Computed values

B20 OsSi, at 300 K by r2SCAN -> frequency below which heat is carried in 100 nm grains (50%) 87 cm-1, frequency below which heat is carried in 100 nm grains (90%) 175 cm-1
alpha-B3O6Sm, at 600 K by r2SCAN -> frequency below which heat is carried in 100 nm grains (50%) 204 cm-1, frequency below which heat is carried in 100 nm grains (90%) 856 cm-1
O3-NaO2Rh, at 600 K by r2SCAN -> frequency below which heat is carried in 100 nm grains (50%) 141 cm-1, frequency below which heat is carried in 100 nm grains (90%) 249 cm-1
Ba4Mn3HfO12 (barium manganese hafnium oxide) in R-3m, at 300 K by r2SCAN+U -> frequency below which heat is carried in 100 nm grains (50%) 79 cm-1, frequency below which heat is carried in 100 nm grains (90%) 303 cm-1
Cu2GeNiO4 in P2/m, at 300 K by r2SCAN+U -> frequency below which heat is carried in 100 nm grains (50%) 137 cm-1, frequency below which heat is carried in 100 nm grains (90%) 283 cm-1
GeO4Sn in I41md, at 300 K by r2SCAN -> frequency below which heat is carried in 100 nm grains (50%) 125 cm-1, frequency below which heat is carried in 100 nm grains (90%) 308 cm-1
double perovskite Ba2LuO6Sb, at 300 K by r2SCAN -> frequency below which heat is carried in 100 nm grains (50%) 119 cm-1, frequency below which heat is carried in 100 nm grains (90%) 214 cm-1
SrCaAl4O8 (strontium calcium aluminum oxide) in Imm2, at 300 K by r2SCAN -> frequency below which heat is carried in 100 nm grains (50%) 122 cm-1, frequency below which heat is carried in 100 nm grains (90%) 542 cm-1
Ba4Nb2O12Te in R3m, at 300 K by r2SCAN -> frequency below which heat is carried in 100 nm grains (50%) 57 cm-1, frequency below which heat is carried in 100 nm grains (90%) 229 cm-1
walstromite (BaCa2O9Si3), at 300 K by r2SCAN -> frequency below which heat is carried in 100 nm grains (50%) 67 cm-1, frequency below which heat is carried in 100 nm grains (90%) 224 cm-1
InS (indium sulfide) in R3m, at 300 K by r2SCAN+rVV10 -> frequency below which heat is carried in 100 nm grains (50%) 62 cm-1, frequency below which heat is carried in 100 nm grains (90%) 99 cm-1
La3MnFeS7 (lanthanum manganese iron sulfide) in P63, at 600 K by r2SCAN -> frequency below which heat is carried in 100 nm grains (50%) 38 cm-1, frequency below which heat is carried in 100 nm grains (90%) 105 cm-1
YbAgO2 in R-3m, at 600 K by r2SCAN -> frequency below which heat is carried in 100 nm grains (50%) 89 cm-1, frequency below which heat is carried in 100 nm grains (90%) 192 cm-1
Nd3MnAlS7 (neodymium manganese aluminum sulfide) in P63, at 300 K by r2SCAN -> frequency below which heat is carried in 100 nm grains (50%) 41 cm-1, frequency below which heat is carried in 100 nm grains (90%) 118 cm-1
Gd2Hf2O7 in C2/m, at 600 K by r2SCAN -> frequency below which heat is carried in 100 nm grains (50%) 55 cm-1, frequency below which heat is carried in 100 nm grains (90%) 345 cm-1
YAuSnS3 (yttrium gold tin sulfide) in Pnma, at 300 K by r2SCAN -> frequency below which heat is carried in 100 nm grains (50%) 37 cm-1, frequency below which heat is carried in 100 nm grains (90%) 146 cm-1
GaAl2P3 (gallium aluminum phosphide) in Cc, at 300 K by r2SCAN -> frequency below which heat is carried in 100 nm grains (50%) 103 cm-1, frequency below which heat is carried in 100 nm grains (90%) 219 cm-1
AgSc5Se8 (silver scandium selenide) in F-43m, at 300 K by r2SCAN+rVV10 -> frequency below which heat is carried in 100 nm grains (50%) 40 cm-1, frequency below which heat is carried in 100 nm grains (90%) 134 cm-1
Ca5In2P6 in Pbam, at 300 K by r2SCAN -> frequency below which heat is carried in 100 nm grains (50%) 65 cm-1, frequency below which heat is carried in 100 nm grains (90%) 167 cm-1
Sr2Mg2Sb3 in C2/m, at 300 K by r2SCAN+rVV10 -> frequency below which heat is carried in 100 nm grains (50%) 51 cm-1, frequency below which heat is carried in 100 nm grains (90%) 97 cm-1
CaCrF4 (calcium chromium fluoride) in I4/mcm, at 600 K by r2SCAN+U -> frequency below which heat is carried in 100 nm grains (50%) 79 cm-1, frequency below which heat is carried in 100 nm grains (90%) 265 cm-1
AuIn5Te8 (gold indium telluride) in C2, at 300 K by r2SCAN+rVV10 -> frequency below which heat is carried in 100 nm grains (50%) 27 cm-1, frequency below which heat is carried in 100 nm grains (90%) 60 cm-1
MgCr2O4 (magnesium chromium oxide) in Cmcm, at 300 K by r2SCAN+U -> frequency below which heat is carried in 100 nm grains (50%) 148 cm-1, frequency below which heat is carried in 100 nm grains (90%) 333 cm-1
ScMo2O7F in P2/c, at 600 K by r2SCAN -> frequency below which heat is carried in 100 nm grains (50%) 106 cm-1, frequency below which heat is carried in 100 nm grains (90%) 634 cm-1
X1-Er2O5Si, at 300 K by r2SCAN -> frequency below which heat is carried in 100 nm grains (50%) 64 cm-1, frequency below which heat is carried in 100 nm grains (90%) 277 cm-1
olivine-type InLiO4Si, at 300 K by r2SCAN -> frequency below which heat is carried in 100 nm grains (50%) 82 cm-1, frequency below which heat is carried in 100 nm grains (90%) 233 cm-1
Ge2SiSn in I-42d, at 300 K by r2SCAN -> frequency below which heat is carried in 100 nm grains (50%) 72 cm-1, frequency below which heat is carried in 100 nm grains (90%) 173 cm-1
zircon-type AsHoO4, at 600 K by r2SCAN -> frequency below which heat is carried in 100 nm grains (50%) 76 cm-1, frequency below which heat is carried in 100 nm grains (90%) 256 cm-1
BeMgP4Si2 in I-4, at 600 K by r2SCAN -> frequency below which heat is carried in 100 nm grains (50%) 110 cm-1, frequency below which heat is carried in 100 nm grains (90%) 229 cm-1
Ba2Zr3S8 (barium zirconium sulfide) in C2/m, at 600 K by r2SCAN+rVV10 -> frequency below which heat is carried in 100 nm grains (50%) 38 cm-1, frequency below which heat is carried in 100 nm grains (90%) 128 cm-1
BaMgO2 in P3121, at 300 K by r2SCAN -> frequency below which heat is carried in 100 nm grains (50%) 56 cm-1, frequency below which heat is carried in 100 nm grains (90%) 339 cm-1
Zr2FeNiSb2 (zirconium iron nickel antimonide) in I-42d, at 300 K by r2SCAN -> frequency below which heat is carried in 100 nm grains (50%) 110 cm-1, frequency below which heat is carried in 100 nm grains (90%) 175 cm-1